DFT results

SiH₃F₂NOS in P-1, at 0.5 GPa | HSE06+BSE | electron–hole binding energy of the lowest direct excitonic state: 2.576 eV | excitation energy of the lowest-lying bright excitonic state: 5.489 eV | n(589 nm) with excitonic effects: 1.668
C₃H₅NTe₂ in P-1, at 2 GPa | G0W0+BSE | electron–hole binding energy of the lowest direct excitonic state: 0.739 eV | excitation energy of the lowest-lying bright excitonic state: 3.160 eV | n(589 nm) with excitonic effects: 2.334